DFT results

SrLaAu₃ [#63] was studied in DFT-r2SCAN, where its volume of the unit cell (Z = 4) equals 528.8 Å³.
Within DFT-r2SCAN, Ho₂Pd₂Pb [#65] is found to have a volume of the unit cell (10 atoms) of 224.0 Å³.
Within DFT-r2SCAN, CdZn₃O₄ [#123] is found to have a volume of the unit cell of 85.50 Å³, a number of formula units Z of 1 and a volume per atom of 10.69 Å³.
Nd3Si2C2 [Cmmm] was studied in DFT-r2SCAN, where its volume of the unit cell (Z = 2) equals 294.8 Å³.